First-principles data

compound; space group; theory; result
tetragonal Sr₂PtZn₃Al₄; P4̄m2, tetragonal; r2SCAN; "unit-cell volume 204.0 Å³; number of formula units Z 1"
tetragonal Ga₃Al₂As₅; I4̄m2, tetragonal; r²SCAN+D3(BJ)+SOC; "volume of the unit cell 449.8 Å³; number of formula units Z 2; volume per atom 22.49 Å³"
cubic Sr₄Cu₆F₁₉; I23, cubic; r2SCAN; "volume of the conventional unit cell 738.9 Å³; number of formula units Z 2"
cubic Ru₂MnGe; Fm3̄m, cubic; optB88-vdW; "cell volume (Z = 4) 216.0 Å³; volume per atom 13.50 Å³"
UAuSn; P63/mmc; r2SCAN; cell volume (6 atoms) 147.5 Å³
SrLaPd2; Amm2; r2SCAN; unit cell volume (Z = 2) 211.2 Å³
tetragonal Ba₄AuGa; P4/mmm, tetragonal; r²SCAN+rVV10; "cell volume 252.4 Å³; number of atoms in the cell 6"
orthorhombic LiCN; Pnma, orthorhombic; r²SCANh; "volume of the unit cell 209.2 Å³; number of formula units Z 4"